Computed values

Compound, Space group, System, Theory, Result
AgIn3Sn2, Cmmm, -, r²SCAN, Sn 5s orbital occupancy per atom 1.6; centroid of the occupied Sn 5s PDOS (E_F = 0) -6.68 eV; Sn 5p orbital occupancy per atom 2.4; centroid of the occupied Sn 5p PDOS (E_F = 0) -3.22 eV
YNiO3 (yttrium nickelate), P6_3cm, -, r²SCAN+U, electric field gradient (EFG) V_zz at nickel nuclei -7.13 ×10²¹ V/m²; η of the EFG at Ni 0.07; magnitude of e²qQ/h at the Ni site 27.9 MHz; highest Ni NQR frequency 14.0 MHz
Ti2NbO, Cmmm, spin-orbit: if heavy, isotropic Eliashberg theory in r²SCAN, superconducting critical temperature T_c from the isotropic Eliashberg equations 0.0 K
CaIr4Zn8, I4/mmm, -, r²SCAN, electronic DOS at the Fermi energy 0.33 per eV per atom
NiSi2P3, Cc, -, MACE-MPA-0 (machine-learned potential), aggregate shear-wave velocity V_S 3.333 km s⁻¹; θ_D from elastic constants 431.2 K
Ag2PdAl, P2_1, -, r²SCAN, theoretical density 9.12 g cm⁻³; energy relative to competing phases 26 meV/atom; cohesive energy per atom 3.79 eV atom⁻¹
K3TeF7, Cm, -, r²SCAN, effective mass of electrons 2.40 mₑ
AlPSe2S2, P222, p-type carriers, HSE06+SOC, "Seebeck coefficient (1e+18 cm⁻³ doping, 600 K) 643 μV K⁻¹; Seebeck coefficient (1e+19 cm⁻³ doping, 600 K) 445 μV K⁻¹; Seebeck coefficient (1e+20 cm⁻³ doping, 600 K) 251 μV K⁻¹; Seebeck coefficient (1e+21 cm⁻³ doping, 600 K) 77 μV K⁻¹"
Sr3AgSbO6, R-3c, -, r²SCAN, E_hull 0.0 meV/atom; cohesive energy per atom 4.86 eV atom⁻¹; theoretical density 5.98 g cm⁻³; ΔH_f (incl. SOC) -2.322 eV atom⁻¹
Sc5Ni9Si7, P-6, -, r²SCAN, incompressibility 154 GPa
TaRhCu, Cmcm, -, r²SCAN, magnetic moment 0.00 μB per atom
La2PdCu4Ga3, P-4m2, -, r²SCAN, "CIELAB lightness 80; CIELAB a* 5; CIELAB b* (+ yellow, − blue) 6; colour coordinate C* (CIELAB) 8"
CsCN7 (cesium 5-azidotetrazolate), P2_12_12_1, -, r²SCAN, E_hull 363 meV/atom; cohesive energy per atom 4.45 eV atom⁻¹; theoretical density 2.76 g cm⁻³
Co4RhPt3, C2/m, -, r²SCAN, Co spin moment magnitude (with SOC) 2.13 μ_B; Rh spin moment magnitude (with SOC) 0.66 μ_B; spin contribution to the total magnetic moment with SOC 9.70 μB per formula unit
FeSn(BO3)2, P-1, -, r²SCAN+U, elastic modulus c24 21.6 GPa; elastic modulus c25 -13.0 GPa; elastic modulus c26 9.3 GPa; elastic modulus c34 -3.3 GPa; elastic modulus c35 -3.2 GPa; elastic modulus c36 2.5 GPa
BaGa2Se4, Cccm, -, "a photodiode's simulation (drift-diffusion, with HSE06's gap and AMSET on r²SCAN's bands)", PD bandwidth 6.34 GHz; bandwidth × quantum efficiency 6.34 GHz; saturation current density J_sat 470.1 A/cm²; quantum efficiency η at λ = 213 nm 100 %